Computed values

| Formula | Symmetry | Method | K0 [GPa] |
|---|---|---|---|
| CaCu2Si | R-3m, No. 166 | DFT (r2SCAN) | 74 |
| Ba4Au2O | P21/m | MACE-MPA-0 (machine-learned potential) | 18 |
| Hf2MnPd9 | P4/mmm | DFT (r2SCAN) | 179 |
| GdInO3 | Pnma | DFT (r2SCAN) | 165 |